MACE-MPA-0 (machine-learned potential) gives orthorhombic Ni2Co3RuTa2 [Cmmm] a unit cell volume (Z = 2) of 204.3 Å³. r²SCAN predicts that tetragonal Sr5B4SeO14 [P4/mnc] has a volume of the unit cell of 588.0 Å³, a number of formula units Z of 2 and a volume per atom of 12.25 Å³. r²SCAN predicts that CaZr4(PO4)6 [R-3] has a unit-cell volume (hexagonal axes) of 1538 Å³, a number of atoms in the cell of 105 and a volume per atom of 14.65 Å³. PBEsol predicts that Li2SrTa2O7 [I4/mmm] has a unit cell volume (Z = 2) of 283.1 Å³. PET-OMAD-S (machine-learned potential) predicts that trigonal SrBa2As2 [P-3m1] has a unit cell volume of 175.7 Å³, a number of formula units Z of 1 and a volume per atom of 35.14 Å³. PBEsol predicts that cubic Cu3Li [Pm-3m] has a volume of the unit cell (Z = 1) of 45.50 Å³ and a volume per atom of 11.38 Å³. PET-OMat-S (machine-learned potential) predicts that layered perovskite MoSr2O4 has a unit cell volume (14 atoms) of 209.0 Å³. PET-OMat-S (machine-learned potential) predicts that RuCoNiAl6 [P-3m1] has a conventional cell volume (Z = 2) of 283.1 Å³. revTPSS predicts that InAuP2 [P-4m2] has a cell volume V (Z = 1) of 87.37 Å³ and a volume per atom of 21.84 Å³. LDA gives rhombohedral Zn5S3Se2 [R3m] a unit-cell volume (hexagonal axes, 30 atoms) of 597.5 Å³. PET-MAD-S 1.6 (machine-learned potential) predicts that monoclinic Pb2SeTe [C2/m] has a conventional cell volume (16 atoms) of 517.1 Å³. PET-OMAD-S (machine-learned potential) gives trigonal MgCd2SeTe2 [P3m1] a unit-cell volume (6 atoms) of 190.2 Å³. PBEsol gives trigonal Cr2NaK3O8 a unit-cell volume of 216.1 Å³ and a number of formula units Z of 1. r²SCAN gives tetragonal In2ScYN4 [P4mm] a cell volume (8 atoms) of 103.5 Å³ and a volume per atom of 12.93 Å³. AM05 gives orthorhombic Pb2Ge3C [Imm2] a unit-cell volume (Z = 2) of 285.5 Å³. HSE06 gives Rb2Li2SSe [P4mm] a cell volume of 151.1 Å³ and a number of formula units Z of 1.